r²SCAN predicts that NbNiSn (space group F-43m) has a C$_{11}$ of 257 GPa, a C$_{12}$ of 105 GPa and a C$_{44}$ of 66.7 GPa. r²SCAN gives CaLa2C (space group P-3m1) a C$_{11}$ of 63.5 GPa, a C$_{12}$ of 30.2 GPa, a C$_{13}$ of 12.5 GPa, a C$_{33}$ of 58.0 GPa, a C$_{44}$ of 4.3 GPa and a C$_{14}$ of -1.4 GPa. r²SCAN gives FeCr2Se4 (space group C2/m) a C$_{11}$ of 126 GPa, a C$_{12}$ of 49.0 GPa, a C$_{13}$ of 28.7 GPa, a C$_{22}$ of 135 GPa, a C$_{23}$ of 24.8 GPa and a C$_{33}$ of 124 GPa. r2SCAN+rVV10 predicts that C$_{10}$H$_{18}$N$_{8}$O$_{14}$U (space group P$\bar{1}$, triclinic) has a C$_{45}$ of 0.4 GPa, a C$_{46}$ of 0.4 GPa and a C$_{56}$ of 2.6 GPa. r²SCAN gives HfPd$_{2}$Au$_{4}$ (space group C2/m, monoclinic) a C$_{44}$ of 71.5 GPa, a C$_{55}$ of 40.2 GPa, a C$_{66}$ of 78.5 GPa, a C$_{15}$ of 0.3 GPa, a C$_{25}$ of -3.1 GPa and a C$_{35}$ of 11.0 GPa. r2SCAN+rVV10 gives Te$_{3}$SeO$_{8}$ (space group P$\bar{1}$, triclinic) a C$_{45}$ of 5.2 GPa, a C$_{46}$ of -1.1 GPa and a C$_{56}$ of 1.0 GPa. r²SCAN gives V$_{2}$RhGa (space group I4/mmm, tetragonal) a C$_{11}$ of 342 GPa, a C$_{12}$ of 101 GPa, a C$_{13}$ of 161 GPa, a C$_{33}$ of 281 GPa, a C$_{44}$ of 137 GPa and a C$_{66}$ of 55.8 GPa. r2SCAN+U predicts that MgCo$_{4}$O$_{8}$ (space group C2/m, monoclinic) has a C$_{46}$ of -3.1 GPa. r2SCAN+U gives FePd$_{3}$O$_{6}$ (space group Cmmm, orthorhombic) a C$_{11}$ of 332 GPa, a C$_{12}$ of 149 GPa, a C$_{13}$ of 123 GPa, a C$_{22}$ of 356 GPa, a C$_{23}$ of 145 GPa and a C$_{33}$ of 303 GPa. r²SCAN gives Pd5InS (space group P4/mmm) a C$_{11}$ of 190 GPa, a C$_{12}$ of 149 GPa, a C$_{13}$ of 126 GPa, a C$_{33}$ of 211 GPa, a C$_{44}$ of 42.7 GPa and a C$_{66}$ of 68.4 GPa. r²SCAN gives RuAs3 (space group P-1) a C$_{45}$ of 5.1 GPa, a C$_{46}$ of -2.6 GPa and a C$_{56}$ of -1.3 GPa. r²SCAN gives KErP$_{2}$S$_{7}$ (space group P2$_{1}$/c, monoclinic) a C$_{44}$ of 17.6 GPa, a C$_{55}$ of 13.6 GPa, a C$_{66}$ of 7.1 GPa, a C$_{15}$ of -2.3 GPa, a C$_{25}$ of 3.1 GPa and a C$_{35}$ of 0.9 GPa. r²SCAN predicts that LaBi6O4(PO4)4 (space group P-1) has a C$_{24}$ of -10.9 GPa, a C$_{25}$ of 6.5 GPa, a C$_{26}$ of -1.8 GPa, a C$_{34}$ of -7.2 GPa, a C$_{35}$ of 0.1 GPa and a C$_{36}$ of 1.9 GPa. r²SCAN gives Na$_{2}$Cd(SO$_{4}$)$_{2}$ (space group C2/c, monoclinic) a C$_{46}$ of -0.9 GPa. r2SCAN+U predicts that Bi$_{4}$FeAl$_{7}$O$_{18}$ (space group P2, monoclinic) has a C$_{44}$ of 83.1 GPa, a C$_{55}$ of 99.2 GPa, a C$_{66}$ of 61.0 GPa, a C$_{15}$ of 0.2 GPa, a C$_{25}$ of 4.3 GPa and a C$_{35}$ of -0.7 GPa. r²SCAN gives BaCuTeO6 (space group P312) a C$_{11}$ of 180 GPa, a C$_{12}$ of 80.1 GPa, a C$_{13}$ of 55.7 GPa, a C$_{33}$ of 122 GPa, a C$_{44}$ of 35.6 GPa and a C$_{15}$ of -16.4 GPa. r²SCAN gives CaBiVO$_{5}$ (space group P$\bar{1}$, triclinic) a C$_{11}$ of 112 GPa, a C$_{12}$ of 21.0 GPa, a C$_{13}$ of 37.4 GPa, a C$_{22}$ of 99.6 GPa, a C$_{23}$ of 29.6 GPa and a C$_{33}$ of 105 GPa. r²SCAN gives Ta2AgZn (space group Cmm2) a C$_{11}$ of 202 GPa, a C$_{12}$ of 152 GPa, a C$_{13}$ of 136 GPa, a C$_{22}$ of 220 GPa, a C$_{23}$ of 87.4 GPa and a C$_{33}$ of 196 GPa. r²SCAN predicts that Ti$_{4}$C$_{2}$BiSb (space group P$\bar{6}$m2, hexagonal) has a C$_{11}$ of 200 GPa, a C$_{12}$ of 151 GPa, a C$_{13}$ of 74.3 GPa, a C$_{33}$ of 209 GPa and a C$_{44}$ of 73.1 GPa. r²SCAN gives Na$_{5}$Sn$_{2}$ (space group R$\bar{3}$m, rhombohedral) a C$_{11}$ of 47.8 GPa, a C$_{12}$ of 14.3 GPa, a C$_{13}$ of 0.7 GPa, a C$_{33}$ of 61.3 GPa, a C$_{44}$ of 7.6 GPa and a C$_{14}$ of 7.1 GPa. r²SCAN predicts that Cu$_{2}$Mg$_{7}$O$_{9}$ (space group P$\bar{1}$, triclinic) has a C$_{11}$ of 301 GPa, a C$_{12}$ of 78.8 GPa, a C$_{13}$ of 95.0 GPa, a C$_{22}$ of 346 GPa, a C$_{23}$ of 85.2 GPa and a C$_{33}$ of 344 GPa. r²SCAN predicts that LaRu$_{2}$P (space group Cmcm, orthorhombic) has a C$_{11}$ of 207 GPa, a C$_{12}$ of 107 GPa, a C$_{13}$ of 79.7 GPa, a C$_{22}$ of 216 GPa, a C$_{23}$ of 136 GPa and a C$_{33}$ of 237 GPa. r²SCAN gives LaY$_{3}$N$_{4}$ (space group P2/c, monoclinic) a C$_{11}$ of 305 GPa, a C$_{12}$ of 88.3 GPa, a C$_{13}$ of 84.4 GPa, a C$_{22}$ of 298 GPa, a C$_{23}$ of 82.9 GPa and a C$_{33}$ of 299 GPa. r2SCAN+U gives BaV$_{13}$O$_{18}$ (space group P$\bar{1}$, triclinic) a C$_{11}$ of 252 GPa, a C$_{12}$ of 111 GPa, a C$_{13}$ of 105 GPa, a C$_{22}$ of 255 GPa, a C$_{23}$ of 96.3 GPa and a C$_{33}$ of 298 GPa. r2SCAN+rVV10 predicts that TiNbS$_{4}$ (space group P2/m, monoclinic) has a C$_{46}$ of -0.3 GPa. r2SCAN+U gives NaFeF$_{4}$ (space group P2$_{1}$/c, monoclinic) (remark: elastically unstable) a C$_{11}$ of 57.2 GPa, a C$_{12}$ of 27.7 GPa, a C$_{13}$ of 22.4 GPa, a C$_{22}$ of 89.3 GPa, a C$_{23}$ of 20.6 GPa and a C$_{33}$ of 120 GPa. r²SCAN gives CaMgAl (space group Amm2, orthorhombic) a C$_{44}$ of 33.3 GPa, a C$_{55}$ of 29.6 GPa and a C$_{66}$ of 30.7 GPa. r2SCAN+rVV10 gives AgC$_{2}$N$_{2}$H$_{4}$S (space group P$\bar{1}$, triclinic) a C$_{45}$ of 2.8 GPa, a C$_{46}$ of 1.6 GPa and a C$_{56}$ of 2.9 GPa. r²SCAN predicts that Y$_{4}$AgZn (space group P4/mmm, tetragonal) has a C$_{11}$ of 99.2 GPa, a C$_{12}$ of 28.6 GPa, a C$_{13}$ of 38.0 GPa, a C$_{33}$ of 82.4 GPa, a C$_{44}$ of 40.5 GPa and a C$_{66}$ of 30.2 GPa. r²SCAN predicts that CrPd$_{6}$Au$_{5}$ (space group P2/m, monoclinic) has a C$_{44}$ of 41.9 GPa, a C$_{55}$ of 28.7 GPa, a C$_{66}$ of 50.6 GPa, a C$_{15}$ of -21.2 GPa, a C$_{25}$ of 18.4 GPa and a C$_{35}$ of 6.2 GPa. r²SCAN predicts that CsVP$_{2}$S$_{7}$ (space group C2, monoclinic) has a C$_{11}$ of 73.9 GPa, a C$_{12}$ of 12.3 GPa, a C$_{13}$ of 7.1 GPa, a C$_{22}$ of 44.8 GPa, a C$_{23}$ of 3.7 GPa and a C$_{33}$ of 16.4 GPa. r²SCAN predicts that Sc$_{6}$Mg$_{5}$Bi (space group Cmmm, orthorhombic) has a C$_{44}$ of 54.0 GPa, a C$_{55}$ of 55.3 GPa and a C$_{66}$ of 4.8 GPa.